With PET-OMAD-S (machine-learned potential), we obtain for CdHgMgS₃ [Imm2] a lowest optical phonon at the zone centre (negative if imaginary) of 33.17 cm⁻¹.
With DFT (r2SCAN), we obtain for SnIn₅Ni₆ [R32] (+1.5% [0001]/[1-100] shear strain) a lowest optical phonon at the zone centre (negative if imaginary) of 65.54 cm⁻¹.